Calculated properties

When U5CS3 (P63/mcm) is calculated with r2SCAN, the density is 12.36 g/cm³, the energy above competing phases is 240 meV/atom, the cohesive energy is 5.86 eV/atom and the states at Fermi level is 0.95 per eV per atom.
We ran HSE06+D3 on KPt<sub>2</sub>Ga<sub>3</sub> (No. 166) and found that its density is 8.24 g/cm³ and its energy above competing phases is 217 meV/atom.
We ran r2SCAN+U on Ni<sub>19</sub>O<sub>21</sub> (No. 12) and found that its density is 6.40 g/cm³, its energy above competing phases is 64 meV/atom and its states at Fermi level is 0.16 per eV per atom.
When ordered Cs<sub>0.5</sub>K<sub>0.5</sub>SnP (No. 194) is calculated with rev-vdW-DF2, the density is 4.19 g/cm³ and the energy above competing phases is 20 meV/atom.